{"formula": "Ba6BiPo2I3", "sg": "C2/m", "xc": "r²SCAN+rVV10", "states at the Fermi level per eV per atom of its element (Ba 5d)": 0.66, "states at the Fermi level per eV per atom of its element (Bi 6s)": 0.002, "states at the Fermi level per eV per atom of its element (Bi 6p)": 0.057, "states at the Fermi level per eV per atom of its element (Po 6p)": 0.036, "states at the Fermi level per eV per atom of its element (I 5p)": 0.030}
{"formula": "NaSmSe2", "sg": "R-3m", "case": "electrons as charge carriers", "xc": "HSE06", "Seebeck coefficient at 600 K (doping 1e+18 per cm³) [μV/K]": -607, "Seebeck coefficient at 600 K (doping 1e+19 per cm³) [μV/K]": -409, "Seebeck coefficient at 600 K (doping 1e+20 per cm³) [μV/K]": -218, "Seebeck coefficient at 600 K (doping 1e+21 per cm³) [μV/K]": -74}
{"formula": "MnTcCl6", "sg": "C2", "xc": "r²SCAN+U+rVV10", "mean Bader basin volume (Mn) [Å³]": 11.0, "mean Bader basin volume (Tc) [Å³]": 12.3, "mean Bader basin volume (Cl) [Å³]": 28.2}
{"formula": "Ca2Rh4Ga3Sn", "sg": "P-4m2", "xc": "r2SCAN", "mean Bader basin volume (Ca) [Å³]": 13.8, "mean Bader basin volume (Rh) [Å³]": 23.1, "mean Bader basin volume (Ga) [Å³]": 16.0, "mean Bader basin volume (Sn) [Å³]": 21.0}
{"formula": "Ca8Ag2Au", "sg": "C2/m", "xc": "r2SCAN", "states at the Fermi level per eV per atom of its element (Ca 3d)": 0.58, "states at the Fermi level per eV per atom of its element (Ag 4d)": 0.024, "states at the Fermi level per eV per atom of its element (Au 5d)": 0.023}
{"formula": "BaPd2InSi", "sg": "P4/nmm", "xc": "r2SCAN", "mean Bader charge (Ba) [e]": 1.27, "mean Bader charge (Pd) [e]": -0.82, "mean Bader charge (In) [e]": 0.16, "mean Bader charge (Si) [e]": 0.21}
{"formula": "dimolybdenum nitride", "sg": "Pmmn", "xc": "LDA", "density of states within about 0.4 eV of the Fermi level [states/eV per atom]": 0.409}
{"formula": "MgHg2ZnS4", "sg": "R3m", "xc": "PET-OMat-S (machine-learned potential)", "volume [Å³ per atom]": 24}